- monoclinic MgMnIn₄Se₇S (#8): HSE06 hybrid DFT (remark: another spin order may be lower) magnetic moment 5.00 μB/formula unit
- KFe2AsSe (Amm2): r2SCAN meta-GGA magnetic moment 0.00 μB/formula unit